## 15R-silicon carbide
SevenNet-0 (machine-learned potential) results
cell volume V (hexagonal axes, Z = 15): 314.9 Å³

## orthorhombic Ba2HgIn (space group Immm)
r²SCAN results
conventional cell volume: 301.1 Å³
number of atoms in the cell: 8
volume per atom: 37.64 Å³

## orthorhombic ordered SnS0.5Te0.5 (space group Pmc2_1)
r²SCAN results
unit cell volume: 241.2 Å³
number of atoms in the cell: 8
volume per atom: 30.15 Å³

## trigonal ScSe (scandium monoselenide) (space group P-3m1)
PBE+D3(BJ) results
unit cell volume (Z = 6): 260.5 Å³

## orthorhombic LuAP
r²SCAN results
unit cell volume (20 atoms): 199.0 Å³

## cubic AuSiAs (space group F-43m)
DFT-LDA results
unit cell volume (Z = 4): 229.4 Å³

## tetragonal SbI2 (space group P4/nbm)
r2SCAN+D4 results
volume of the conventional unit cell (Z = 4): 492.1 Å³

## trigonal In5Ga3Se7S (space group P3m1)
r2SCAN+D3(BJ) results
cell volume: 435.9 Å³
number of atoms in the cell: 16

## cubic Cu3NiSe4 (space group P-43m)
TM results
volume of the unit cell (8 atoms): 151.1 Å³
volume per atom: 18.89 Å³

## orthorhombic FeSeO4 (iron(II) selenate) (space group Pmn2_1)
r²SCAN results
remark: not the ground state
volume of the unit cell (12 atoms): 143.8 Å³
volume per atom: 11.98 Å³

## rhombohedral Y3UO6 (space group R-3)
r2SCAN+U results
unit-cell volume (hexagonal axes, Z = 6): 942.6 Å³

## rhombohedral Cu4Hf3O8 (space group R-3m)
GGA-PBE results
unit-cell volume (hexagonal axes): 644.4 Å³
number of atoms in the cell: 45

## monoclinic BaSbTe2F (space group P2_1/c)
r2SCAN+D3(BJ)-ATM results
unit cell volume (Z = 4): 640.8 Å³

## monoclinic Ga3PAsSb (space group Cm)
GGA-PBEsol results
unit cell volume (12 atoms): 282.6 Å³

## cubic Tl3PBr6 (space group Fm-3m)
GGA-PBE results
conventional cell volume (Z = 4): 1440 Å³

## CdHg3Te4 (space group P-4m2)
r²SCAN results
cell volume (8 atoms): 283.7 Å³